Crystal; Symmetry; Theory; Result
scandium iridium germanide (Sc2IrGe2); P4/mbm, tetragonal; r²SCAN; "bare plasma frequency ωpl 3.37 eV; Fermi velocity vF (rms) 3.78 ×10⁵ m/s; λ × ρ0 17.0 ×10⁻¹⁶ Ω m²; ωp,min 3.02 eV; maximum plasma energy ħω_p 3.98 eV; product of bulk resistivity and mean free path (ρ0λ) along the optimal axis 12.1 ×10⁻¹⁶ Ω m²"
GaVS2; P-6m2; r²SCAN; "bare plasma frequency ωpl 2.82 eV; Fermi velocity vF (rms) 3.49 ×10⁵ m/s; λ × ρ0 23.7 ×10⁻¹⁶ Ω m²; ωp,min 2.41 eV; maximum plasma energy ħω_p 3.00 eV; product of bulk resistivity and mean free path (ρ0λ) along the optimal axis 19.9 ×10⁻¹⁶ Ω m²"
Ti3AgC; Pm-3m; r²SCAN; "bare plasma frequency ωpl 2.77 eV; Fermi velocity vF (rms) 3.07 ×10⁵ m/s; λ × ρ0 21.1 ×10⁻¹⁶ Ω m²"
calcium zirconium niobium nitride (Ca3ZrNb2N6); C2/m, monoclinic; r²SCAN; "bare plasma frequency ωpl 4.03 eV; Fermi velocity vF (rms) 5.06 ×10⁵ m/s; λ × ρ0 15.9 ×10⁻¹⁶ Ω m²; ωp,min 3.37 eV; maximum plasma energy ħω_p 4.40 eV; product of bulk resistivity and mean free path (ρ0λ) along the optimal axis 13.5 ×10⁻¹⁶ Ω m²"